First-principles data

compound	space group	system	functional	remark	result	measured
rutile GeO2	P42/mnm	at 600 K	DFT-r2SCAN	-	lattice thermal conductivity κL 20 W m-1 K-1; lattice thermal conductivity without isotope scattering 21 W m-1 K-1; κph with boundary scattering for 100 nm grains 14 W m-1 K-1; lattice thermal diffusivity (D_lat) 5.1 mm²/s; constant-volume heat capacity 3.97 MJ/(m³ K); heat-capacity-weighted relative anharmonic linewidth (% of phonon frequency) 2.1	-
O12 Se2 Tl1 V3	P6₃	at a temperature of 300 K	r2SCAN+rVV10	-	κL,a 1.4 W m-1 K-1; phonon thermal conductivity along b 1.4 W m-1 K-1; κL,c 0.56 W m-1 K-1	-
holmium phosphide HoP₅	P2₁/m	at a temperature of 600 K	DFT-r2SCAN	-	lattice thermal conductivity κL 3.7 W m-1 K-1; lattice thermal conductivity without isotope scattering 3.7 W m-1 K-1; κph with boundary scattering for 100 nm grains 2.4 W m-1 K-1; lattice thermal diffusivity (D_lat) 1.9 mm²/s; constant-volume heat capacity 1.96 MJ/(m³ K); heat-capacity-weighted relative anharmonic linewidth (% of phonon frequency) 2.1	-
As3 Ba6 O1	Cmc2₁	at a temperature of 300 K	r2SCAN+rVV10	metallic, and in good metals electrons carry most of the heat; the lattice part leaves out scattering by electrons, so may be too high	κL,a 0.81 W m-1 K-1; phonon thermal conductivity along b 0.73 W m-1 K-1; κL,c 1.1 W m-1 K-1	-
A-type Eu2O3	P-3m1	at 600 K	DFT-r2SCAN	-	lattice thermal conductivity κL 3.2 W m-1 K-1; lattice thermal conductivity without isotope scattering 3.2 W m-1 K-1; κph with boundary scattering for 100 nm grains 2.6 W m-1 K-1; lattice thermal diffusivity (D_lat) 1.2 mm²/s; constant-volume heat capacity 2.77 MJ/(m³ K); heat-capacity-weighted relative anharmonic linewidth (% of phonon frequency) 5.9	-
yttrium cobalt oxide YCo₃O₆	C2/m	at a temperature of 600 K	r2SCAN+U	-	lattice thermal conductivity κL 15 W m-1 K-1; lattice thermal conductivity without isotope scattering 15 W m-1 K-1; κph with boundary scattering for 100 nm grains 11 W m-1 K-1; lattice thermal diffusivity (D_lat) 4.2 mm²/s; constant-volume heat capacity 3.47 MJ/(m³ K); heat-capacity-weighted relative anharmonic linewidth (% of phonon frequency) 1.2	-
SrCaZnP2	Cmc21	at 300 K	DFT-r2SCAN	-	κL,a 4.3 W m-1 K-1; phonon thermal conductivity along b 2.4 W m-1 K-1; κL,c 2.9 W m-1 K-1	-
As1 Fe1 O4	P-1	at a temperature of 300 K	r2SCAN+U	-	lattice thermal conductivity κL 9.0 W m-1 K-1; lattice thermal conductivity without isotope scattering 9.0 W m-1 K-1; κph with boundary scattering for 100 nm grains 5.7 W m-1 K-1; lattice thermal diffusivity (D_lat) 4.1 mm²/s; constant-volume heat capacity 2.17 MJ/(m³ K); heat-capacity-weighted relative anharmonic linewidth (% of phonon frequency) 1.7	-
strontium scandium aluminum oxide Sr₂ScAlO₅	Ima2	at a temperature of 300 K	DFT-r2SCAN	-	lattice thermal conductivity κL 2.8 W m-1 K-1; lattice thermal conductivity without isotope scattering 2.8 W m-1 K-1; κph with boundary scattering for 100 nm grains 2.4 W m-1 K-1; lattice thermal diffusivity (D_lat) 1.2 mm²/s; constant-volume heat capacity 2.36 MJ/(m³ K); heat-capacity-weighted relative anharmonic linewidth (% of phonon frequency) 3.3	-
MgAl2O4	P3m1	at 300 K	DFT-r2SCAN	-	κL,a 26 W m-1 K-1; phonon thermal conductivity along b 26 W m-1 K-1; κL,c 25 W m-1 K-1	MgAl2O4 (spinel, Fd-3m): thermal conductivity 14.6 W/(m K) (298 K), thermal conductivity 0.15 W/(cm K) (single crystal, 298 K)
monoclinic double perovskite Sr₂CoWO₆	-	at a temperature of 600 K	r2SCAN+U	-	lattice thermal conductivity κL 2.0 W m-1 K-1; lattice thermal conductivity without isotope scattering 2.0 W m-1 K-1; κph with boundary scattering for 100 nm grains 1.8 W m-1 K-1; lattice thermal diffusivity (D_lat) 0.64 mm²/s; constant-volume heat capacity 3.11 MJ/(m³ K); heat-capacity-weighted relative anharmonic linewidth (% of phonon frequency) 6.1	-
platinum indium fluoride PtInF₆	P-1	at a temperature of 300 K	DFT-r2SCAN	-	lattice thermal conductivity κL 5.3 W m-1 K-1; lattice thermal conductivity without isotope scattering 5.3 W m-1 K-1; κph with boundary scattering for 100 nm grains 4.2 W m-1 K-1; lattice thermal diffusivity (D_lat) 2.1 mm²/s; constant-volume heat capacity 2.54 MJ/(m³ K); heat-capacity-weighted relative anharmonic linewidth (% of phonon frequency) 3.9	-
La1 O4 P1	Cmcm	at a temperature of 600 K	DFT-r2SCAN	-	lattice thermal conductivity κL 3.6 W m-1 K-1; lattice thermal conductivity without isotope scattering 3.6 W m-1 K-1; κph with boundary scattering for 100 nm grains 3.1 W m-1 K-1; lattice thermal diffusivity (D_lat) 1.4 mm²/s; constant-volume heat capacity 2.59 MJ/(m³ K); heat-capacity-weighted relative anharmonic linewidth (% of phonon frequency) 3.9	-
intermetallic Ta₂NiRuSn₂	I-42d	at a temperature of 300 K	DFT-r2SCAN	-	lattice thermal conductivity κL 13 W m-1 K-1; lattice thermal conductivity without isotope scattering 13 W m-1 K-1; κph with boundary scattering for 100 nm grains 6.6 W m-1 K-1; lattice thermal diffusivity (D_lat) 6.0 mm²/s; constant-volume heat capacity 2.09 MJ/(m³ K); heat-capacity-weighted relative anharmonic linewidth (% of phonon frequency) 0.63	-
barium gadolinium palladium oxide BaGd₂PdO₅	P4/mbm	at a temperature of 600 K	DFT-r2SCAN	-	lattice thermal conductivity κL 1.8 W m-1 K-1; lattice thermal conductivity without isotope scattering 1.8 W m-1 K-1; κph with boundary scattering for 100 nm grains 1.6 W m-1 K-1; lattice thermal diffusivity (D_lat) 0.65 mm²/s; constant-volume heat capacity 2.76 MJ/(m³ K); heat-capacity-weighted relative anharmonic linewidth (% of phonon frequency) 6.8	-
gallium chromium molybdenum oxide Ga₂CrMoO₆	C2/c	at a temperature of 300 K	r2SCAN+U	-	lattice thermal conductivity κL 25 W m-1 K-1; lattice thermal conductivity without isotope scattering 26 W m-1 K-1; κph with boundary scattering for 100 nm grains 11 W m-1 K-1; lattice thermal diffusivity (D_lat) 9.5 mm²/s; constant-volume heat capacity 2.69 MJ/(m³ K); heat-capacity-weighted relative anharmonic linewidth (% of phonon frequency) 0.59	-